Q: What does r2SCAN+rVV10 give for ZrSnPtS₆ (No. 163)?
A: The density ρ is 4.947 g/cm³, the average nearest-neighbor distance is 2.447 Å, the lattice constant a is 6.227 Å, the cell parameter along the c axis is 11.94 Å and the average Zr-site bond length (6 nearest neighbors) is 2.587 Å.

Q: What does r2SCAN + spin-orbit coupling give for holes in Hg2SO4 (P2/c)?
A: The maximum PF/τ at 300 K is 3.5 ×10¹⁰ W/(m K² s), the maximum PF/τ at 600 K is 9.0 ×10¹⁰ W/(m K² s) and the maximum PF/τ at 900 K is 15 ×10¹⁰ W/(m K² s).

Q: What does r2SCAN with HSE06 band edges give for the Hf₅Ga₃/Si (110) interface (remark: this method failed its lab check)?
A: The n-type Schottky barrier height is 0.61 eV and the p-type Schottky barrier height is 0.51 eV.

Task: estimate the r²SCAN result for PdPtB (No. 43).
Answer: palladium 4d density of states at the Fermi energy per eV per palladium atom 0.23, platinum 5d density of states at the Fermi energy per eV per platinum atom 0.22 and boron 2p density of states at the Fermi energy per eV per boron atom 0.21